Al11Ni6La5 (Cmmm) by r2SCAN → number of electrons in occupied 5d states per La atom 2.4, normalized first moment of the occupied La 5d projected density of states about EF -2.64 eV, number of electrons in occupied 4f states per La atom 0.2, normalized first moment of the occupied La 4f projected density of states about EF -1.76 eV, number of electrons in occupied 3d states per Ni atom 8.9, normalized first moment of the occupied Ni 3d projected density of states about EF -2.24 eV
Ac(HSO4)3 (P63) by r2SCAN → number of electrons in occupied 6d states per Ac atom 1.0, mean energy of the filled actinium 6d states measured from the valence band edge -4.53 eV, number of electrons in occupied 5f states per Ac atom 0.4, mean energy of the filled actinium 5f states measured from the valence band edge -3.41 eV, number of electrons in occupied 1s states per H atom 0.3, mean energy of the filled hydrogen 1s states measured from the valence band edge -8.08 eV